Simulation summary

Compound	Symmetry	Method	Remark	Bulk over shear modulus	Longitudinal sound speed [km/s]	Transverse sound speed [km/s]	Mean sound speed [km/s]	Debye temperature [K]	Minimum lattice thermal conductivity [W/(m K)]
HfRhPdZn	No. 119	r2SCAN	metallic, and in good metals electrons carry most of the heat	2.64	4.76	2.39	2.68	320	0.86
Sr₃Al₂SnSi	No. 44	r2SCAN	metallic, and in good metals electrons carry most of the heat	1.38	4.77	2.89	3.20	307	0.61
Co5CuGa4	P4/mmm	r2SCAN	metallic, and in good metals electrons carry most of the heat	2.19	5.57	2.97	3.31	434	1.2
Sr2Pd4GaSi3	P-4m2	r2SCAN	metallic, and in good metals electrons carry most of the heat	2.86	4.73	2.31	2.60	291	0.74
ZrNi₅Si₂	No. 71	r2SCAN	metallic, and in good metals electrons carry most of the heat	2.50	6.38	3.26	3.65	469	1.3
ScAlF6	R-3	r2SCAN	-	0.54	4.94	3.61	3.90	493	1.2
Sc₁₀Ga₃Bi₃	No. 189	r2SCAN	metallic, and in good metals electrons carry most of the heat	1.43	4.96	2.98	3.30	347	0.76
La3Ni	Pnma	r2SCAN	metallic, and in good metals electrons carry most of the heat	2.06	2.50	1.36	1.51	144	0.30
Ti₄Co₅Cu	No. 123	r2SCAN	metallic, and in good metals electrons carry most of the heat	1.71	6.42	3.68	4.09	519	1.4
SrMnSi	No. 129	r2SCAN	-	1.29	4.87	3.00	3.31	345	0.74
Ba₂MgIn₂As₄	No. 12	r2SCAN+rVV10	-	1.91	3.74	2.08	2.31	228	0.48
ZrIr₂Si₂	No. 129	r2SCAN	metallic, and in good metals electrons carry most of the heat	3.42	5.25	2.41	2.71	323	0.89
Ba₃Pd₄In₄	No. 71	r2SCAN	metallic, and in good metals electrons carry most of the heat	3.12	3.30	1.56	1.76	177	0.41
SrCa₂MgF₈	No. 10	r2SCAN	-	2.48	6.00	3.07	3.44	433	1.2
Y₃Zr₃Rh₉Si₂	No. 189	r2SCAN	metallic, and in good metals electrons carry most of the heat	2.35	5.47	2.85	3.19	367	0.93
BaCrF₇	No. 14	r2SCAN+U	-	2.59	3.56	1.80	2.01	248	0.68
BaMn₂Sn₂	No. 139	r2SCAN	metallic, and in good metals electrons carry most of the heat	1.59	3.84	2.25	2.49	249	0.52
Pd2As2O7	C2/m	r2SCAN	-	2.00	4.40	2.41	2.69	331	0.88
C14H26Mo2N3NaO17	P1	r2SCAN+U+rVV10	-	2.15	3.94	2.11	2.36	338	1.1
Cr2IrAl2B2	Cmmm	r2SCAN	metallic, and in good metals electrons carry most of the heat	1.40	7.55	4.57	5.05	687	1.9
MnPd₈Te₂	No. 12	r2SCAN	metallic, and in good metals electrons carry most of the heat	3.52	3.82	1.73	1.96	227	0.62
SrAl₂S₄	No. 97	r2SCAN	-	1.57	5.22	3.06	3.39	352	0.77
BaLa2Ag3	P4/mmm	r2SCAN	metallic, and in good metals electrons carry most of the heat	2.75	3.02	1.49	1.68	161	0.35
ScMgAu4Zn2	R-3m	r2SCAN	metallic, and in good metals electrons carry most of the heat	4.86	3.48	1.40	1.58	184	0.53
La₂Ni₇Al₁₂	No. 174	r2SCAN	metallic, and in good metals electrons carry most of the heat	2.23	6.04	3.20	3.58	428	1.1
Cu3Au2	C2/m	r2SCAN	metallic, and in good metals electrons carry most of the heat	4.69	3.82	1.56	1.76	218	0.66
PtC₁₀N₂H₈Cl₄	No. 2	r2SCAN+rVV10	-	2.26	2.92	1.54	1.72	222	0.63
AgPd2O3	P-3m1	r2SCAN	-	3.08	4.15	1.98	2.22	279	0.80
MnSbS2Cl	Pnma	r2SCAN+rVV10	-	1.66	4.30	2.48	2.75	294	0.66
BaLa₂S₄	No. 63	r2SCAN+rVV10	-	2.36	4.55	2.37	2.65	256	0.55
Al₃O₃N	No. 62	r2SCAN	-	1.58	10.8	6.31	7.00	999	3.0
C₆H₂₂Cl₄N₂Sn	No. 2	r2SCAN+rVV10	-	2.08	3.66	1.98	2.21	303	0.90